PBE predicts that hexagonal Li3Sb has a cell volume (Z = 2) of 158.0 Å³.

LDA predicts that In2Al2P3As (R3m) has a cell volume (hexagonal axes, 24 atoms) of 552.0 Å³ and a volume per atom of 23.00 Å³.